Computed values

PbHgF6 (space group R-3, No. 148) / DFT-r2SCAN / theoretical least direct gap with spin-orbit coupling 1.78 eV
Sc2O3 (space group R-3, No. 148), in the In2O3 lattice / DFT-r2SCAN / mean distance to the nearest neighbour 2.126 Å / mean distance from the Sc site to its 6 nearest neighbours 2.182 Å
Ba3Al10GeO20(100) surface (space group C2/m, No. 12), outermost layer 2 O, subsurface Ba / DFT-r2SCAN / outer atoms move out from slab middle (O) -0.39 Å
AuIrF6 (space group P-1, No. 2) / r2SCAN+rVV10 / other spins edge below the valence band top 0.01 eV / other spins edge above the conduction band bottom 1.90 eV
rhombohedral Ca2PI(10-11)/tetragonal CuGaSe2(110) interface / r2SCAN+rVV10 / work of separation 0.491 J/m² / shortest distance across 2.33 Å / interface dipole -0.809 eV
Ca5As4P4 (space group C2/m, No. 12), temperature: 600 K / DFT-r2SCAN / cubic forces at classical thermal displacements percent of harmonic 26 / four phonon percent of heat carrying phonons scattering 23 / tunnelling percent of conductivity 19
Sc2Te0.75Se2.25 (space group Fddd, No. 70), disordered solid solution / DFT-HSE06 / theoretical band gap with spin-orbit coupling 0.87 eV / theoretical least direct gap 1.08 eV / theoretical gap bowing 0.64 eV / bowing with spin-orbit coupling 0.72 eV
Rb2AuI (space group Fm-3m, No. 225) / rSCAN / mean electron effective mass 0.49 electron masses
MgZr3 (space group I4/mmm, No. 139), +1.5% biaxial strain parallel to (001) / DFT-HSE06 / lowest optical phonon at the zone centre (negative if imaginary) 67.38 cm⁻¹
Al4P2AsSb (space group Pmm2), at 0.5 GPa / DFT-r2SCAN / lowest optical phonon at the zone centre (negative if imaginary) 76.01 cm⁻¹ / mean lattice thermal conductivity at 300 K 39.75 W/(m K) / mean lattice thermal conductivity at 300 K with a single isotope of each element 40.42 W/(m K)
film of cubic HfPdSn(110) on cubic RaF2(110) / r2SCAN+rVV10 with HSE06 band edges / valence offset (film less substrate) 4.70 eV / conduction offset (film less substrate) -2.52 eV
1:2 ordered perovskite Ba3CoNb2O9, temperature: 600 K / r2SCAN+U / cubic forces at classical thermal displacements percent of harmonic 21 / four phonon percent of heat carrying phonons scattering 12 / tunnelling percent of conductivity 26